Ca0.767Y0.233Ge (space group #63), random mixed crystal
functional: DFT (r2SCAN)
energy of formation: -0.78 eV per atom

Li2TcGaH6 (space group Cm)
functional: DFT (r2SCAN)
energy of formation: -0.26 eV per atom

NbNiNO (space group P4/nmm)
functional: DFT (r2SCAN)
energy of formation: -0.83 eV per atom

C5H4AgF3N2O3S (space group #15)
functional: r2SCAN+rVV10
energy of formation: -0.60 eV per atom

calcium molybdenum oxide (CaMo2O4) (space group #63)
functional: r2SCAN+U
energy of formation: -2.36 eV per atom

Ca2IrGa7 (space group P-4m2)
functional: DFT (r2SCAN)
energy of formation: -0.46 eV per atom

Rh3Zn (space group I4/mmm)
functional: DFT (r2SCAN)
energy of formation: -0.20 eV per atom

Nb2Rh3Pd3 (space group Pmmm)
functional: DFT (r2SCAN)
energy of formation: -0.47 eV per atom

Sr3AcMnFeTi2O12 (space group I41/amd)
functional: DFT (r2SCAN)
energy of formation: -3.08 eV per atom

intermetallic Mg14CuAl (space group #187)
functional: DFT (r2SCAN)
energy of formation: 0.03 eV per atom

intermetallic Pt2Co3Rh (space group #25)
functional: MACE-MPA-0 (machine-learned potential)
energy of formation: -0.02 eV per atom

manganese indium nitride (Mn6In2N) (space group #123)
functional: DFT (r2SCAN)
energy of formation: -0.17 eV per atom